{"compound": "LaYCo2Ge2C", "space_group": "Cm", "method": "r2SCAN", "unit cell volume [Å³]": 241.2, "number of formula units Z": 2}
{"compound": "monoclinic Cu₅NbO₄", "space_group": "#14", "method": "r2SCAN", "unit cell volume (Z = 8) [Å³]": 962.4, "volume per atom [Å³]": 12.03}
{"compound": "FrTlLu2Se4", "space_group": "P2/m", "method": "HSEsol", "unit cell volume [Å³]": 234.2, "number of atoms in the cell": 8}
{"compound": "trigonal V₂NbC₃", "space_group": "#164", "method": "PBE", "unit cell volume (6 atoms) [Å³]": 58.63, "volume per atom [Å³]": 9.771}
{"compound": "HfSi2N4", "space_group": "C2/c", "method": "r2SCAN", "unit cell volume (112 atoms) [Å³]": 1269, "volume per atom [Å³]": 11.33}
{"compound": "cubic RuCuZn₂", "space_group": "#221", "method": "MACE-MPA-0 (machine-learned potential)", "unit cell volume [Å³]": 213.3, "number of atoms in the cell": 16}
{"compound": "monoclinic Na₅AgMn₃O₆", "space_group": "#15", "method": "PBE+U", "unit cell volume [Å³]": 856.8, "number of formula units Z": 4}
{"compound": "tetragonal ZrTi₅Sb₂", "space_group": "#115", "method": "PBE", "unit cell volume [Å³]": 148.4, "number of formula units Z": 1}
{"compound": "cubic Zn₃SnS₄", "space_group": "#221", "method": "r2SCAN", "unit cell volume [Å³]": 145.2, "number of formula units Z": 1}
{"compound": "orthorhombic Ti₆RhCu", "space_group": "#65", "method": "r2SCAN", "unit cell volume [Å³]": 252.7, "number of atoms in the cell": 16}
{"compound": "tetragonal LaCoCuGa₂", "space_group": "#129", "method": "r2SCAN", "unit cell volume [Å³]": 179.8, "number of formula units Z": 2, "volume per atom [Å³]": 17.98}
{"compound": "tetragonal KNa₃O₂", "space_group": "#115", "method": "r2SCAN", "unit cell volume (6 atoms) [Å³]": 95.23, "volume per atom [Å³]": 15.87}